{"compound": "double perovskite Cs₂BiCuBr₆", "method": "r2SCAN+rVV10", "average Bader volume per Cs atom [Å³]": 38.6, "average Bader volume per Bi atom [Å³]": 22.0, "average Bader volume per Cu atom [Å³]": 12.6, "average Bader volume per Br atom [Å³]": 36.1}
{"compound": "Hf₂RuPt", "space_group": "Cmcm", "method": "r2SCAN meta-GGA", "N(EF) [per eV per atom]": 0.28}
{"compound": "ordered Cd₀.₂₅Zn₀.₇₅O", "space_group": "R-3m", "method": "MACE-MPA-0 (machine-learned potential)", "shear modulus (VRH average) [GPa]": 52.72, "modulus of elasticity (Hill average) [GPa]": 142.4, "second-order elastic constant C11 [GPa]": 229.1, "second-order elastic constant C12 [GPa]": 125.1, "second-order elastic constant C13 [GPa]": 114.5, "second-order elastic constant C33 [GPa]": 262.0}
{"compound": "SrAlF₅", "space_group": "P2₁2₁2₁", "method": "r2SCAN + spin-orbit coupling", "valence-band spin-splitting energy [meV]": 0.00, "spin-splitting energy ΔE (CB) [meV]": 0.00}
{"compound": "Co₂Mn₃O₈", "space_group": "Pmn2₁", "system": "at T = 300 K", "method": "r2SCAN+U", "third-order force as a percentage of the second-order force for classical thermal displacements": 14, "four-phonon share of heat-carrying phonon scattering in per cent": 4, "coherences' conductivity κC as a percentage of total lattice thermal conductivity": 2}
{"compound": "Pa₂PuS₆", "space_group": "C2/m", "method": "r2SCAN+rVV10", "bare plasma frequency ωpl [eV]": 0.41, "RMS Fermi velocity [×10⁵ m/s]": 0.50, "product of electrical resistivity ρ and carrier mean free path λ [×10⁻¹⁶ Ω m²]": 156, "lowest plasma frequency ωp [eV]": 0.13, "maximum plasma energy ħω_p [eV]": 0.60, "resistivity scaling figure of merit ρλ for the best axis [×10⁻¹⁶ Ω m²]": 75.6}
{"compound": "YBiIrO6", "space_group": "P-31c", "method": "r2SCAN + spin-orbit coupling", "MAE per unit volume [MJ/m³]": 7.82, "MAE [meV per magnetic atom]": 6.1}
{"compound": "SrYAgS₃", "space_group": "Pnma", "method": "HSE06 hybrid DFT", "calculated lowest direct bandgap [eV]": 2.38, "calculated Eg^SOC [eV]": 2.38}
{"compound": "NaMn₂InBr₆", "space_group": "C2/c", "method": "r2SCAN+U+rVV10", "centroid of the occupied Br 4p PDOS (E_VBM = 0) [eV]": -2.68}
{"compound": "Pb₄ZnS₅", "space_group": "I4", "method": "DFT (PBEsol)", "lowest ω_opt(Γ) (< 0 if imaginary) [cm^-1]": -31.08}
{"compound": "LiLa2MoO6", "space_group": "P21/c", "method": "r2SCAN+U shifted to the HSE06 gap", "refractive index at 589 nm nearly normal to the ab plane": 1.91, "index of refraction at 589 nm along a principal axis tilted 9° from a": 2.33, "refractive index nb at 589 nm": 2.34}
{"compound": "Zn₃Ga₇", "space_group": "C2/m", "method": "r2SCAN meta-GGA", "free-carrier plasma energy without interband screening [eV]": 9.94, "minimum unscreened plasma energy over polarizations [eV]": 8.87, "lowest bulk plasmon energy [eV]": 13.40, "negative of the ratio of the real to the imaginary part of the permittivity at 633 nm": 1.8, "solar energy absorption of an opaque layer [%]": 11, "fraction of daylight transmitted by a 10-nm-thick film [%]": 11}
{"compound": "β-LaYbS₃", "method": "r2SCAN meta-GGA", "magnetic moment per atom [μB per atom]": 0.00}
{"compound": "Ti₂RhPd₂", "space_group": "Cmcm", "method": "r2SCAN meta-GGA", "volume-specific absorption cross-section σ_abs/V of a small sphere in H₂O (400–700 nm) [μm²/μm³]": 7.3, "volume-specific absorption cross-section σ_abs/V of a small sphere in H₂O (700–1350 nm) [μm²/μm³]": 6.5}
{"compound": "Mn3Fe6Si2Ge", "space_group": "Immm", "method": "DFT (PBEsol)", "mean density of states in a window of roughly ±0.4 eV centred on EF [states/eV per atom]": 0.819, "DOS spin polarization near EF [%]": 82.22, "shear modulus (VRH average) [GPa]": 76.43, "modulus of elasticity (Hill average) [GPa]": 208.6, "maximum zone-centre vibrational frequency of the computational cell [cm^-1]": 364.3, "largest single-site spin moment (m_max) [Bohr magnetons]": 2.458}
{"compound": "RbBaPaO4", "space_group": "I4mm", "method": "r2SCAN meta-GGA", "electron occupation of the 5f subshell per protactinium atom": 1.6, "centroid of the occupied Pa 5f PDOS (E_VBM = 0) [eV]": -1.53, "electron occupation of the 2p subshell per oxygen atom": 4.9, "centroid of the occupied O 2p PDOS (E_VBM = 0) [eV]": -1.75}
{"compound": "Sr₂Cu₂ZrS₅", "space_group": "C2/m", "system": "temperature: 900, bands: hse06, doping: 19", "method": "r2SCAN's bands fitted to HSE06's (with spin-orbit coupling)", "bandgap of the input band structure (HSE06 with spin-orbit coupling, negative if the bands overlap) [eV]": 0.91}
{"compound": "Fr₃AgF₄", "space_group": "Immm", "method": "r2SCAN meta-GGA", "energy above the convex hull [meV/atom]": 31, "mass per unit volume [g/cm³]": 6.84, "energy of formation including the spin-orbit interaction [eV/atom]": -2.352}
{"compound": "ordered Mg₀.₂₅Zn₀.₇₅Se", "space_group": "I-42m", "method": "Boltzmann equation in r2SCAN", "relative coherence contribution to the lattice thermal conductivity at 300 K (BTE, r2SCAN) [%]": 1.03, "lattice thermal conductivity anisotropy ratio κ_max/κ_min at 300 K (BTE, r2SCAN)": 1.00, "smallest principal value of the lattice thermal conductivity tensor at 300 K from the Boltzmann transport equation with r²SCAN [W/mK]": 12.88, "mean relative phonon linewidth at 300 K (BTE, r2SCAN) [%]": 0.85, "r2SCAN BTE lattice thermal conductivity at 300 K, averaged over x, y and z [W/mK]": 12.92}
{"compound": "Sr₂RhSbO₆", "space_group": "P2₁/c", "system": "vacant oxygen site, on the 4e position, fractional coordinates 0.25, 0.72, 0.46", "method": "DD-RSH-CAM", "E(+/0) - E_VBM [eV]": 1.08, "E_CBM - E(+/0) [eV]": 1.91, "E(0/−) - E_VBM [eV]": 2.05, "E_CBM - E(0/−) [eV]": 0.94}
{"compound": "BiInS3", "space_group": "Pnma", "system": "Mg on In's site, in the growth that favours it most", "method": "r2SCAN+rVV10 with HSE06 band edges", "formation energy (EF = Eg/2) [eV]": 0.55}
{"compound": "Ba₂Pd₃Zn₅", "space_group": "Ibam", "method": "r2SCAN meta-GGA", "⟨q_Bader⟩(Ba) [e]": 1.26, "⟨q_Bader⟩(Pd) [e]": -0.87, "⟨q_Bader⟩(Zn) [e]": 0.02}
{"compound": "Sc2W4Si3C3", "space_group": "C2/m", "system": "(001) surface", "method": "r2SCAN meta-GGA", "E_surf [J m⁻²]": 2.22}
{"compound": "Y₂MnPt₃Al₄", "space_group": "P-4m2", "method": "r2SCAN meta-GGA", "zz component of the Y electric-field-gradient tensor in its principal axis system [×10²¹ V/m²]": 4.95, "asymmetry parameter of the electric field gradient at Y": 0.41, "zz component of the Mn electric-field-gradient tensor in its principal axis system [×10²¹ V/m²]": -1.28, "magnitude of CQ(Mn) [MHz]": 10.2, "highest ν_NQR(Mn) [MHz]": 2.75}